Computed values

formula, space group, functional, remark, result
trigonal Gd1 La2 Sb3, P-3m1, r²SCAN+rVV10, -, total magnetization per formula unit 6.99 Bohr magnetons
C15 ZrCr2, -, HSEsol, in its own antiferromagnetic order, total magnetic moment 0.00 μB per formula unit
orthorhombic germanium dioxide, Pbca, HSE06, -, magnetic moment 0.00 μB per formula unit
hexagonal FeTe, P63/mmc, LDA, other calculations of this phase find no net moment, total magnetic moment 1.96 μB per formula unit
Pb5SnO8, P2/m, r²SCAN+rVV10, -, net moment per formula unit 0.00 μB
tetragonal Co1 Si2 Sr1 Tc1, P4/nmm, r2SCAN, the magnetic order is undecided, total spin moment 0.49 μB per formula unit
hexagonal K1 Li1 O1, P63/mmc, B3LYP, -, total magnetic moment 0.00 μB per formula unit
hexagonal Ge1 Pd2 Sr1, P63/mmc, r2SCAN, -, total magnetic moment 0.00 μB per formula unit
ZrTiMoO6, Cm, rMS-RPBEl, another spin order may be lower, total magnetic moment per formula unit 2.00 μB
tetragonal Ge5 Mn3, P-4n2, r2SCAN, -, magnetic moment 0.04 μB/formula unit
monoclinic Te4 V1 Zr1, P2/m, r²SCAN+rVV10, -, total magnetic moment per formula unit 1.46 μB
orthorhombic Al1 Co1 Nb1 Ti3, Amm2, r2SCAN, another spin order may be lower, total magnetic moment 1.09 μB per formula unit
trigonal zirconium diiodide, P31m, r²SCAN+D3, -, total magnetization per formula unit 0.00 Bohr magnetons
triclinic Be2 Ge1 O18 Si7, P1, r2SCAN, -, net magnetic moment 0.00 μB per formula unit
orthorhombic C1 Cu1, Cmcm, r²SCAN+rVV10, -, magnetic moment 0.00 μB/formula unit
monoclinic Cr1 F2 O2 Sb1, C2/c, PBE+U, -, total magnetic moment 0.00 μB per formula unit